| formula | space group | theory | result |
|---|---|---|---|
| zirconium germanate (ZrGeO4) | I4_1/a, tetragonal | DFT-r2SCAN | ρ 6.02 g/cc; energy above the convex hull of competing phases -15 meV per atom; crystal binding energy relative to isolated atoms 6.29 eV per atom |
| CsCl-type LuZn | - | DFT-r2SCAN | ρ 9.63 g/cc; crystal binding energy relative to isolated atoms 3.28 eV per atom; N(EF) 0.63 per eV per atom |